Computed values

Compound	Symmetry	Theory	Remark	Result
Bi2Mg6Pt	P-62m	r²SCAN	-	N(E_F) with SOC 0.46 per eV per atom
AgBaGa2Ir	P4/mmm	r²SCAN	-	N(E_F) with SOC 0.26 per eV per atom
GaGeIr2Sr	P4/nmm	r²SCAN	-	N(E_F) with SOC 0.37 per eV per atom
Ir4LaMg8	I4/mmm	r²SCAN	-	N(E_F) with SOC 0.57 per eV per atom; E_coh with spin-orbit coupling 3.66 eV atom⁻¹
CuPd9Ta2	P4/mmm	r²SCAN	-	N(E_F) with SOC 0.25 per eV per atom
Au6Pd6Y	Immm	r²SCAN	-	N(E_F) with SOC 0.45 per eV per atom
Ir2NiRu2	C2/c	r²SCAN	-	N(E_F) with SOC 1.06 per eV per atom; E_coh with spin-orbit coupling 5.90 eV atom⁻¹
IrRh6V	P4/mmm	r²SCAN	-	N(E_F) with SOC 0.99 per eV per atom; E_coh with spin-orbit coupling 5.51 eV atom⁻¹
Tm2YbS4	Pnma	r²SCAN	4f levels left out	N(E_F) with SOC 0.65 per eV per atom
AlAu2Sc	P63/mmc	r²SCAN	-	N(E_F) with SOC 0.49 per eV per atom
Al3C3Cr4W2	C2/c	r²SCAN	-	N(E_F) with SOC 0.48 per eV per atom; E_coh with spin-orbit coupling 5.32 eV atom⁻¹
Pd2Au3In3	P-62m	r²SCAN	-	N(E_F) with SOC 0.21 per eV per atom
HfSb5Sc4	Immm	r²SCAN+rVV10	-	N(E_F) with SOC 0.25 per eV per atom
Al2CePt2	P4/nmm	r²SCAN	-	N(E_F) with SOC 0.77 per eV per atom
Cl2Pa2Rb3S5	I4/mmm	r²SCAN+rVV10	-	N(E_F) with SOC 0.90 per eV per atom
D022 hafnium trialuminide	-	r²SCAN	-	N(E_F) with SOC 0.29 per eV per atom; E_coh with spin-orbit coupling 4.63 eV atom⁻¹
ditantalum silicide	I4/mcm	r²SCAN	-	N(E_F) with SOC 0.37 per eV per atom; E_coh with spin-orbit coupling 7.19 eV atom⁻¹
AuPd4V	Pmmm	r²SCAN	-	N(E_F) with SOC 0.60 per eV per atom
Ag4SbTe2	C2	r²SCAN+rVV10	-	N(E_F) with SOC 0.28 per eV per atom
MgPtZn4	F-43m	r²SCAN	-	N(E_F) with SOC 0.08 per eV per atom; E_coh with spin-orbit coupling 2.49 eV atom⁻¹
Au3La2RhZn4	P-4m2	r²SCAN	-	N(E_F) with SOC 0.52 per eV per atom
Pt2Sb	Cmc21	r²SCAN	-	N(E_F) with SOC 0.49 per eV per atom
AgAuZn	P-6m2	r²SCAN	-	N(E_F) with SOC 0.27 per eV per atom
IrRh4Ti	Cmmm	r²SCAN	-	N(E_F) with SOC 0.94 per eV per atom; E_coh with spin-orbit coupling 5.81 eV atom⁻¹